First-principles data

formula & symmetry & system & method & result \\
\hline
AlIr$_4$La$_2$Ge$_3$ & P$\bar{4}$m2, #115 & - & DFT-r2SCAN & volume 18.7 Å³/atom \\
Pd$_{14}$CoTi$_4$Sc & P4/mmm, #123 & double counting: fixed, bands: pbesol, kelvin: 600 & PBEsol+DMFT at 600 K with a fixed double counting, paramagnetic & paramagnet's gap by DMFT 0.0 eV; mass enhancement by DMFT 1.60; electronic heat capacity coefficient γ by DMFT, per formula unit 30.9 mJ/(mol K²); paramagnet's largest lasting local moment along one axis by DMFT 1.55 μB; largest instantaneous local moment along one axis by DMFT 1.83 μB \\